We ran DFT (r2SCAN) on FeV2S4 (iron vanadium sulfide) [#12] and found that its smallest supercell area lattice-matched to diamond(001) within 2% is 139 Å² and its lattice-mismatch strain for the best simple fit to a diamond(001) substrate is 15.7 %.